Computed values

Q: What does r2SCAN+rVV10 with HSE06 band edges give for a vacancy on the Sb sublattice (V_{Sb}) in AgCaSbTe3 (P21/m) (at the allowed chemical potentials that minimize its formation energy) (remark: further charges may be stable)?
A: The formation energy with the Fermi level at midgap is 0.14 eV.

Q: What does r2SCAN+rVV10 with HSE06 band edges give for Pb on Tl's site in LiTlS (P4/nmm) (in the growth that favours it most)?
A: The formation energy with the Fermi level at midgap is 0.02 eV.

Task: estimate the r2SCAN with HSE06 band edges result for F substituting for S (F_{S}) in BeZn3S4 (I-42m) (at the allowed chemical potentials that minimize its formation energy).
Answer: formation energy with the Fermi level at midgap 1.94 eV

Q: What does r2SCAN with HSE06 band edges give for S substituting for P (S_{P}) in BaP10 (Cmc21) (Wyckoff site 4a, (x, y, z) = (0, 0.19, 0.58), atomic chemical potentials minimizing the defect formation energy) (remark: further charges may be stable)?
A: The formation energy with the Fermi level at midgap is 0.82 eV.

Task: estimate the r2SCAN with HSE06 band edges result for N substituting for O (N_{O}) in SnAlSbO6 (P-31c) (at the allowed chemical potentials that minimize its formation energy) (remark: further charges may be stable).
Answer: formation energy with the Fermi level at midgap 3.42 eV

Task: estimate the r2SCAN with HSE06 band edges result for F substituting for Te (F_{Te}) in HfCu2Te2S (C2/m) (Wyckoff position 4i (0.07, 0, 0.79), at the chemical potential limit that most favours the defect).
Answer: formation energy with the Fermi level at midgap 1.74 eV

Q: What does r2SCAN+rVV10 with HSE06 band edges give for Sr on Ag's site in AgIn2SbTe2 (Cmc21) (in the growth that favours it most)?
A: The formation energy with the Fermi level at midgap is 1.61 eV.

Q: What does r2SCAN with HSE06 band edges give for a P-on-As antisite defect (P_{As}) in CuAu-ordered GaAs0.5P0.5 (at the allowed chemical potentials that minimize its formation energy)?
A: The formation energy with the Fermi level at midgap is -0.05 eV.

Q: What does r2SCAN with HSE06 band edges give for F substituting for O (F_{O}) in BaGeTeO6 (P-6c2) (at the allowed chemical potentials that minimize its formation energy)?
A: The formation energy with the Fermi level at midgap is 0.59 eV.

Q: What does r2SCAN+rVV10 with HSE06 band edges give for a vacancy on the Te sublattice (V_{Te}) in ordered ZnTe0.5Se0.5 (P-4m2) (at the allowed chemical potentials that minimize its formation energy)?
A: The formation energy with the Fermi level at midgap is 2.03 eV.

Q: What does r2SCAN+rVV10 with HSE06 band edges give for a Bi-on-In antisite defect (Bi_{In}) in InBiBa2S5 (Cmc21) (at the allowed chemical potentials that minimize its formation energy) (remark: further charges may be stable)?
A: The formation energy with the Fermi level at midgap is 0.14 eV.

Q: What does r2SCAN+rVV10 with HSE06 band edges give for an Al-on-Ga antisite defect (Al_{Ga}) in ordered Ga0.5Al0.5Sb (R3m) (at the allowed chemical potentials that minimize its formation energy)?
A: The formation energy with the Fermi level at midgap is 0.03 eV.

Task: estimate the r2SCAN with HSE06 band edges result for P vacancy in MgSiP2 (Pna21) (site 4a at 0.1 0.15 0.4, in the growth that favours it most) (remark: further charges may be stable).
Answer: formation energy with the Fermi level at midgap 2.83 eV

Q: What does r2SCAN+rVV10 with HSE06 band edges give for a Se-on-In antisite defect (Se_{In}) in lithium indium diselenide (Pna21) (at the allowed chemical potentials that minimize its formation energy)?
A: The formation energy with the Fermi level at midgap is 1.61 eV.

Task: estimate the r2SCAN with HSE06 band edges result for Sc on Ca's site in CaSc2O4 (Fd-3m) (in the growth that favours it most) (remark: further charges may be stable).
Answer: formation energy with the Fermi level at midgap -1.83 eV

Task: estimate the r2SCAN+rVV10 with HSE06 band edges result for Cd on Hg's site in HgCd2Se3 (Cc) (in the growth that favours it most).
Answer: formation energy with the Fermi level at midgap -0.06 eV

Q: What does r2SCAN with HSE06 band edges give for interstitial O (O_{i}) in ringwoodite (magnesium orthosilicate) (at the allowed chemical potentials that minimize its formation energy) (remark: further charges may be stable)?
A: The formation energy with the Fermi level at midgap is 4.24 eV.

Q: What does r2SCAN with HSE06 band edges give for Al on Zn's site in CdZn2S3 (Cc) (site 4a at 0.0 0.42 0.0, in the growth that favours it most)?
A: The formation energy with the Fermi level at midgap is -0.46 eV.

Task: estimate the r2SCAN+rVV10 with HSE06 band edges result for Sc vacancy in ScSb3Te6 (R-3m) (in the growth that favours it most).
Answer: formation energy with the Fermi level at midgap 0.14 eV

Task: estimate the r2SCAN with HSE06 band edges result for a Mg-on-Be antisite defect (Mg_{Be}) in Sn2BeMgP4 (I-4) (at the allowed chemical potentials that minimize its formation energy).
Answer: formation energy with the Fermi level at midgap 0.05 eV

Task: estimate the r2SCAN with HSE06 band edges result for Cl substituting for O (Cl_{O}) in CdMg2O3 (P-3m1) (2d position, fractional coordinates 1/3, 2/3, 0.81, growth conditions that best promote this defect) (remark: further charges may be stable).
Answer: formation energy with the Fermi level at midgap 1.94 eV

Task: estimate the r2SCAN+rVV10 with HSE06 band edges result for C substituting for As (C_{As}) in ordered AlSb0.75As0.25 (P-43m) (at the allowed chemical potentials that minimize its formation energy).
Answer: formation energy with the Fermi level at midgap 1.40 eV

Task: estimate the r2SCAN+rVV10 with HSE06 band edges result for a vacancy on the Te sublattice (V_{Te}) in CdCu2GeTe3S (Cm) (Wyckoff site 2a, (x, y, z) = (0.63, 0, 0.19), atomic chemical potentials minimizing the defect formation energy) (remark: further charges may be stable).
Answer: formation energy with the Fermi level at midgap 1.70 eV

Task: estimate the r2SCAN with HSE06 band edges result for F substituting for O (F_{O}) in Ra2B5O9I (Pnn2) (4c site (0.06, 0.28, 0.42), most favorable growth conditions for this defect).
Answer: formation energy with the Fermi level at midgap 1.64 eV